Compound & Symmetry & Functional & L* (CIELAB colour) & Color coordinate a* & Yellowness (b*) & Chroma in the CIE L*a*b* colour space \\
\hline
In2Ga2Ge & P4/mbm & r²SCAN & 93 & 0.00 & 0.00 & 1 \\